First-principles data

Y2ScRhGa3Ge2 (Amm2) by DFT (r2SCAN) → energy above hull 4 meV/atom, cohesive energy 4.65 eV/atom, states at Fermi level 0.25 per eV per atom, unenhanced Sommerfeld coefficient 5.22 mJ/(mol K²), density 6.69 g/cm³